DFT results

Ge3 S2 Se3 Sn2 (R3m) / DFT (r2SCAN) / unit cell volume (hexagonal axes) 735.2 Å³ / number of atoms in the cell 30
N2 Ti1 Zr3 (Amm2) / PET-MAD-S 1.6 (machine-learned potential) / unit-cell volume 181.9 Å³ / number of formula units Z 2 / volume per atom 15.16 Å³
spinel tin(IV) nitride / revTPSS / cell volume V 747.8 Å³ / number of atoms in the cell 56
Br6 Ga1 Rb1 (P1) / DFT (PBEsol) / cell volume V (Z = 1) 304.4 Å³
antimony(III) fluoride (Ama2) / PBEsol+D3(BJ) / cell volume (Z = 4) 237.1 Å³
C2 Se2 Zn1 (Pc) / DFT (PBEsol) / volume of the unit cell 150.6 Å³ / number of formula units Z 2 / volume per atom 15.06 Å³
Ba3 Sb4 Zn2 (C2/m) / DFT (PBEsol) / cell volume V 578.8 Å³ / number of atoms in the cell 18
Pd1 Sb1 Zr1 (Pnma) / DFT (r2SCAN) / unit-cell volume (Z = 4) 236.5 Å³
Mg1 Te2 Zn1 (P-4m2) / DFT (PBE) / unit cell volume 127.3 Å³ / number of formula units Z 1 / volume per atom 31.81 Å³
Cu2 Ni1 Sn2 (P-6m2) / SOGGA / volume of the conventional unit cell 79.07 Å³ / number of atoms in the cell 5 / volume per atom 15.81 Å³
Hf1 N2 Ti1 (P-3m1) / AM05 / cell volume (8 atoms) 82.63 Å³
Ba1 Ga1 H1 Sn1 (P3m1) / DFT (r2SCAN) / volume of the conventional unit cell 97.12 Å³ / number of formula units Z 1 / volume per atom 24.28 Å³
Mo1 O4 W1 (Cm) / PET-OMat-S+D3(BJ) (machine-learned potential) / volume of the unit cell (12 atoms) 139.7 Å³ / volume per atom 11.64 Å³
Cd2 Cu1 O4 Zn1 (P-42m) / MS-B86bl / conventional cell volume 111.8 Å³ / number of atoms in the cell 8
I5 In2 Tl3 (C2/m) / DFT (PBEsol) / volume of the conventional unit cell (20 atoms) 804.4 Å³
Mn2IrO4 (P2/m) / DFT (PBEsol) / conventional cell volume (Z = 1) 75.51 Å³ / volume per atom 10.79 Å³
AlPO4 (I-4) / PET-OMat-S (machine-learned potential) / unit cell volume (Z = 2) 193.1 Å³ / volume per atom 16.09 Å³
chromium monoselenide (P63/mmc) / SevenNet-0 (machine-learned potential) (remark: not the ground state) / volume of the conventional unit cell 76.89 Å³ / number of atoms in the cell 4
Mn2OsC2 (P4/mbm) / DFT (PBE) / unit-cell volume (10 atoms) 99.20 Å³
Mo1 Os1 Re1 Sc1 (F-43m) / DFT (r2SCAN) / unit cell volume 249.8 Å³ / number of atoms in the cell 16 / volume per atom 15.61 Å³
SrMgCu2Ga2 (P-3m1) / DFT (PBEsol) / unit-cell volume (Z = 1) 114.5 Å³ / volume per atom 19.09 Å³
As2 Ir2 Th1 (P4/nmm) / DFT (PBE) / unit cell volume 187.3 Å³ / number of atoms in the cell 10
Ca5N2S2 (C2/m) / SevenNet-0 (machine-learned potential) / conventional cell volume 380.3 Å³ / number of atoms in the cell 18
Pd4InAl (Pmc21) / r2SCAN+rVV10 / unit cell volume 183.5 Å³ / number of formula units Z 2 / volume per atom 15.29 Å³